DFT results

Task: estimate the DFT (PBEsol) result for NbZr2Ru4Ge2Si2 (space group Immm).
Answer: cell volume V 340.1 Å³ and number of atoms in the cell 22